Computed values

Formula  Space group  Method  Result
intermetallic GdZnTl  P6$_{3}$/mmc, no. 194  r²SCAN  interband ε$_{2}$ at 3 eV 14; interband ε$_{2}$ at 5 eV 8.9
lanthanum titanium phosphide (La$_{3}$TiP$_{5}$)  P6$_{3}$/mcm, no. 193  r²SCAN  interband ε$_{2}$ at 0.5 eV 29; interband ε$_{2}$ at 0.75 eV 19; interband ε$_{2}$ at 1 eV 9.0; interband ε$_{2}$ at 1.25 eV 8.5; interband ε$_{2}$ at 1.5 eV 8.8; interband ε$_{2}$ at 2 eV 16
intermetallic La$_{3}$Cu$_{8}$Zn  P3m1, no. 156  r²SCAN  interband ε$_{2}$ at 3 eV 11; interband ε$_{2}$ at 5 eV 7.5
strontium lanthanum platinum phosphide (SrLaPt$_{2}$P$_{2}$)  P6$_{3}$/mmc, no. 194  r²SCAN  interband ε$_{2}$ at 0.5 eV 7.1; interband ε$_{2}$ at 0.75 eV 17; interband ε$_{2}$ at 1 eV 24; interband ε$_{2}$ at 1.25 eV 22; interband ε$_{2}$ at 1.5 eV 13; interband ε$_{2}$ at 2 eV 7.3